When the PbZrO3–SrTi0.25Zr0.75O3 heterointerface, (001) orientation, at the in-plane lattice constant of SrTi0.25Zr0.75O3 is calculated with a dielectric-dependent hybrid with spin–orbit coupling, the valence band offset E$_{v}$(PbZrO3) − E$_{v}$(SrTi0.25Zr0.75O3) is 1.070 eV, the calculated band gap E$_{g}$ of PbZrO$_{3}$ is 3.429 eV and the calculated band gap E$_{g}$ of SrTi0.25Zr0.75O3 is 4.709 eV.